Simulation summary

Q: What does r²SCAN give for Ra2PaAmO6 [No. 225]?
A: The principal EFG component Vzz at the Ra site is -1.17 ×10²¹ V/m², the η of the EFG at Ra is 0.00, the principal EFG component Vzz at the O site is -2.10 ×10²¹ V/m², the η of the EFG at O is 0.08, the abs(CQ) for O is 1.30 MHz and the frequency of the uppermost O NQR line is 0.390 MHz.

Task: estimate the r2SCAN+rVV10 result for C24H24N10O8Zn [No. 2].
Answer: principal EFG component Vzz at the Zn site 6.57 ×10²¹ V/m², η of the EFG at Zn 0.57, abs(CQ) for Zn 19.4 MHz and frequency of the uppermost Zn NQR line 5.51 MHz

Task: estimate the r²SCAN result for La3ReO6Cl3 [No. 176].
Answer: principal EFG component Vzz at the La site -4.39 ×10²¹ V/m², η of the EFG at La 0.24, abs(CQ) for La 21.9 MHz, frequency of the uppermost La NQR line 4.66 MHz, principal EFG component Vzz at the Re site -84.1 ×10²¹ V/m² and η of the EFG at Re 0.00

Q: What does r²SCAN give for Mo4Cr5 [I4/mmm]?
A: The principal EFG component Vzz at the Mo site is -2.26 ×10²¹ V/m², the η of the EFG at Mo is 0.76, the abs(CQ) for Mo is 1.20 MHz and the frequency of the uppermost Mo NQR line is 0.331 MHz.

Task: estimate the r²SCAN result for BaPdAg2Ga4 [R-3m].
Answer: principal EFG component Vzz at the Ba site -2.74 ×10²¹ V/m², η of the EFG at Ba 0.00, abs(CQ) for Ba 15.6 MHz, frequency of the uppermost Ba NQR line 7.81 MHz, principal EFG component Vzz at the Pd site -1.81 ×10²¹ V/m² and η of the EFG at Pd 0.00

Q: What does r2SCAN+rVV10 give for CsK2Ca2Cl7 [No. 139]?
A: The principal EFG component Vzz at the Cs site is 1.42 ×10²¹ V/m², the η of the EFG at Cs is 0.00, the abs(CQ) for Cs is 0.118 MHz, the frequency of the uppermost Cs NQR line is 0.025 MHz, the principal EFG component Vzz at the K site is -1.43 ×10²¹ V/m² and the η of the EFG at K is 0.00.

Q: What does r²SCAN give for Ti3SnO8 [No. 3]?
A: The principal EFG component Vzz at the Sn site is 3.91 ×10²¹ V/m² and the η of the EFG at Sn is 0.71.

Task: estimate the r2SCAN+rVV10 result for BaSrOTe [No. 63].
Answer: principal EFG component Vzz at the Te site 6.69 ×10²¹ V/m² and η of the EFG at Te 0.99

Q: What does r²SCAN give for CaZn11Si [C2/m]?
A: The principal EFG component Vzz at the Ca site is 0.90 ×10²¹ V/m², the η of the EFG at Ca is 0.22, the abs(CQ) for Ca is 0.893 MHz, the frequency of the uppermost Ca NQR line is 0.190 MHz, the principal EFG component Vzz at the Si site is -1.24 ×10²¹ V/m² and the η of the EFG at Si is 0.41.

Task: estimate the r²SCAN result for CaY2Se3 [No. 164].
Answer: principal EFG component Vzz at the Ca site -0.07 ×10²¹ V/m², η of the EFG at Ca 0.00, abs(CQ) for Ca 0.070 MHz, frequency of the uppermost Ca NQR line 0.015 MHz, principal EFG component Vzz at the Y site 0.06 ×10²¹ V/m² and η of the EFG at Y 0.00

Q: What does r2SCAN+rVV10 give for InSnF3 [No. 8]?
A: The principal EFG component Vzz at the In site is -10.3 ×10²¹ V/m², the η of the EFG at In is 0.45, the abs(CQ) for In is 192 MHz, the frequency of the uppermost In NQR line is 31.5 MHz, the principal EFG component Vzz at the Sn site is -21.5 ×10²¹ V/m² and the η of the EFG at Sn is 0.13.

Q: What does r2SCAN+rVV10 give for Rb2TlRhBr6 [No. 225]?
A: The principal EFG component Vzz at the Rb site is 0.00 ×10²¹ V/m², the principal EFG component Vzz at the Tl site is 0.00 ×10²¹ V/m², the principal EFG component Vzz at the Rh site is 0.00 ×10²¹ V/m², the principal EFG component Vzz at the Br site is 40.0 ×10²¹ V/m², the η of the EFG at Br is 0.00 and the abs(CQ) for Br is 298 MHz.

Q: What does r²SCAN give for La6In5Al [No. 71]?
A: The principal EFG component Vzz at the Al site is 0.19 ×10²¹ V/m², the η of the EFG at Al is 0.50, the abs(CQ) for Al is 0.668 MHz and the frequency of the uppermost Al NQR line is 0.192 MHz.

Task: estimate the r2SCAN+rVV10 result for RbNaAu2Se2 [Amm2].
Answer: principal EFG component Vzz at the Rb site -6.39 ×10²¹ V/m², η of the EFG at Rb 0.54, abs(CQ) for Rb 20.6 MHz, frequency of the uppermost Rb NQR line 10.8 MHz, principal EFG component Vzz at the Na site -0.66 ×10²¹ V/m² and η of the EFG at Na 0.80

Q: What does r²SCAN give for CoTi4Se8 [No. 12]?
A: The principal EFG component Vzz at the Co site is 2.04 ×10²¹ V/m², the η of the EFG at Co is 0.07, the abs(CQ) for Co is 20.8 MHz and the frequency of the uppermost Co NQR line is 4.45 MHz.

Task: estimate the r²SCAN result for Hf3ZrMn8 [R3m].
Answer: principal EFG component Vzz at the Zr site 1.45 ×10²¹ V/m², η of the EFG at Zr 0.73, abs(CQ) for Zr 6.17 MHz and frequency of the uppermost Zr NQR line 1.71 MHz

Q: What does r²SCAN give for Cr3MnB4 [No. 25]?
A: The principal EFG component Vzz at the Mn site is 1.48 ×10²¹ V/m², the η of the EFG at Mn is 0.18, the abs(CQ) for Mn is 11.8 MHz and the frequency of the uppermost Mn NQR line is 3.52 MHz.

Task: estimate the r²SCAN result for Ba2InGa2 [No. 15].
Answer: principal EFG component Vzz at the Ba site 10.2 ×10²¹ V/m², η of the EFG at Ba 0.61, abs(CQ) for Ba 58.2 MHz, frequency of the uppermost Ba NQR line 30.9 MHz, principal EFG component Vzz at the In site 8.41 ×10²¹ V/m² and η of the EFG at In 0.38

Task: estimate the r2SCAN+U result for BaLa7Mn8O24 [No. 221].
Answer: principal EFG component Vzz at the Ba site 0.00 ×10²¹ V/m², principal EFG component Vzz at the Mn site 0.42 ×10²¹ V/m², η of the EFG at Mn 0.00, abs(CQ) for Mn 3.37 MHz and frequency of the uppermost Mn NQR line 1.01 MHz

Q: What does r²SCAN give for YNi2Zn5 [No. 71]?
A: The principal EFG component Vzz at the Y site is 9.82 ×10²¹ V/m², the η of the EFG at Y is 0.38, the principal EFG component Vzz at the Ni site is -1.41 ×10²¹ V/m², the η of the EFG at Ni is 0.74, the abs(CQ) for Ni is 5.53 MHz and the frequency of the uppermost Ni NQR line is 3.01 MHz.

Task: estimate the r2SCAN+rVV10 result for Fr2PbBr2Cl2 [No. 139].
Answer: principal EFG component Vzz at the Fr site -2.83 ×10²¹ V/m², η of the EFG at Fr 0.00, principal EFG component Vzz at the Pb site -7.96 ×10²¹ V/m², η of the EFG at Pb 0.00, principal EFG component Vzz at the Br site 9.35 ×10²¹ V/m² and η of the EFG at Br 0.00

Q: What does r²SCAN give for La2AgSn3 [No. 69]?
A: The principal EFG component Vzz at the Ag site is 4.04 ×10²¹ V/m² and the η of the EFG at Ag is 0.13.

Q: What does r2SCAN+rVV10 give for IF7 [No. 41]?
A: The principal EFG component Vzz at the I site is 5.42 ×10²¹ V/m², the η of the EFG at I is 0.18, the abs(CQ) for I is 90.2 MHz and the frequency of the uppermost I NQR line is 26.9 MHz.

Task: estimate the r²SCAN result for SrHfN2 [No. 122].
Answer: principal EFG component Vzz at the Sr site 9.25 ×10²¹ V/m², η of the EFG at Sr 0.00, abs(CQ) for Sr 68.2 MHz, frequency of the uppermost Sr NQR line 11.4 MHz, principal EFG component Vzz at the Hf site 18.7 ×10²¹ V/m² and η of the EFG at Hf 0.00

Q: What does r²SCAN give for V2CoIr5 [No. 55]?
A: The principal EFG component Vzz at the V site is -0.67 ×10²¹ V/m², the η of the EFG at V is 0.61, the abs(CQ) for V is 0.843 MHz, the frequency of the uppermost V NQR line is 0.174 MHz and the principal EFG component Vzz at the Co site is -1.52 ×10²¹ V/m².

Q: What does r²SCAN give for FeZn2Ga [No. 139]?
A: The principal EFG component Vzz at the Fe site is -4.97 ×10²¹ V/m², the η of the EFG at Fe is 0.00, the principal EFG component Vzz at the Zn site is -0.74 ×10²¹ V/m², the η of the EFG at Zn is 0.00, the abs(CQ) for Zn is 2.18 MHz and the frequency of the uppermost Zn NQR line is 0.653 MHz.

Task: estimate the r2SCAN+U result for BiNi2ScO6 [R3].
Answer: principal EFG component Vzz at the Bi site 7.09 ×10²¹ V/m², η of the EFG at Bi 0.00, abs(CQ) for Bi 72.4 MHz, frequency of the uppermost Bi NQR line 12.1 MHz, principal EFG component Vzz at the Sc site 1.76 ×10²¹ V/m² and η of the EFG at Sc 0.00

Q: What does r²SCAN give for ThVO4Cl [No. 12]?
A: The principal EFG component Vzz at the Th site is 9.07 ×10²¹ V/m², the η of the EFG at Th is 0.82, the abs(CQ) for Th is 682 MHz, the frequency of the uppermost Th NQR line is 186 MHz, the principal EFG component Vzz at the V site is 5.30 ×10²¹ V/m² and the η of the EFG at V is 0.14.

Task: estimate the r²SCAN result for Ga2Al2Sb2O9 [No. 55].
Answer: principal EFG component Vzz at the Ga site -5.56 ×10²¹ V/m², η of the EFG at Ga 0.41, abs(CQ) for Ga 23.0 MHz, frequency of the uppermost Ga NQR line 11.8 MHz, principal EFG component Vzz at the Al site -0.69 ×10²¹ V/m² and η of the EFG at Al 0.71

Task: estimate the r²SCAN result for Sb2O5 [No. 63].
Answer: principal EFG component Vzz at the Sb site 16.5 ×10²¹ V/m², η of the EFG at Sb 0.54, abs(CQ) for Sb 217 MHz and frequency of the uppermost Sb NQR line 61.8 MHz

Task: estimate the r2SCAN+U result for YVF6 [Fm-3m].
Answer: principal EFG component Vzz at the Y site 0.137 ×10²¹ V/m², η of the EFG at Y 0.00, principal EFG component Vzz at the V site 8.49 ×10²¹ V/m², η of the EFG at V 0.00, abs(CQ) for V 10.7 MHz and frequency of the uppermost V NQR line 2.29 MHz

Q: What does r²SCAN give for SrYAgS3 [No. 62]?
A: The principal EFG component Vzz at the Ag site is 3.26 ×10²¹ V/m², the η of the EFG at Ag is 0.45, the principal EFG component Vzz at the Sr site is 3.66 ×10²¹ V/m², the η of the EFG at Sr is 0.26, the abs(CQ) for Sr is 27.0 MHz and the frequency of the uppermost Sr NQR line is 4.48 MHz.